DFT results

r2SCAN meta-GGA gives Na2Mn(NH2)4 (P2_1/c) a modulus of elasticity in shear of 12.0 GPa, a modulus of elasticity in tension of 30.0 GPa, a Poisson's ratio σ of 0.25, a ρ_calc of 1.96 g cm⁻³, an incompressibility K of 19.8 GPa and an A^U of 0.19. Experiment gives it a density of 1.89 g/cm³ (single crystal, X-ray density, X-ray diffraction).

r2SCAN+U gives Co2TeO6 (P4_2/mnm) a modulus of elasticity in shear of 123 GPa, a modulus of elasticity in tension of 316 GPa, a Poisson's ratio σ of 0.28, a ρ_calc of 6.57 g cm⁻³, an incompressibility K of 241 GPa and an A^U of 3.5.

r2SCAN meta-GGA gives MnP-type WP a modulus of elasticity in shear of 130 GPa and a modulus of elasticity in tension of 327 GPa.